First-principles data

| Crystal | Symmetry | Functional | Result |
|---|---|---|---|
| La<sub>2</sub>Pd<sub>2</sub>Ag<sub>3</sub> | C2/m, #12 | r²SCAN | formation energy per atom -0.51 eV atom⁻¹ |
| V<sub>4</sub>Mn<sub>2</sub>Zn<sub>3</sub>C<sub>3</sub> | C2/c, #15 | r²SCAN | resistivity–mean free path product along the worst axis 33.9 ×10⁻¹⁶ Ω m²; charge-current spin polarization P<sub>j</sub> 1 % |